Computed values

With r2SCAN+rVV10 with HSE06 band edges, we obtain for Si_Al in ordered In₀.₅Al₀.₅Sb (space group R3m, rhombohedral) (at the allowed chemical potentials that minimize its formation energy) a formation energy with Fermi level at valence band top (charge +1) of 0.47 eV, a formation energy with Fermi level at valence band top (charge 0) of 1.45 eV, a formation energy with Fermi level at valence band top (charge -1) of 2.62 eV and a formation energy with Fermi level at valence band top (charge -2) of 4.36 eV.
Calculations on ScFe4Al (space group F-43m) with r2SCAN yield a volume of 13.7 Å³/atom.
With r2SCAN, we obtain for VMo2Al (space group Ama2) a mean Bader basin volume (V) of 11.4 Å³, a mean Bader basin volume (Mo) of 18.6 Å³ and a mean Bader basin volume (Al) of 9.9 Å³.
Calculations on Sr₃Pt₇Zn₂ (space group R-3m, rhombohedral) with r2SCAN yield a reflectance (450 nm) of 55 %, a reflectance (550 nm) of 57 %, a reflectance (633 nm) of 60 % and a reflectance (650 nm) of 60 %.